DFT (r2SCAN) run on Al2Ti2O7 (space group C2/m, No. 12) finished: magnetic moment = 0.00 μB/formula unit
DFT (r2SCAN) run on Cu2CrTi3S8 (space group R-3m, No. 166) finished: magnetic moment = 0.70 μB/formula unit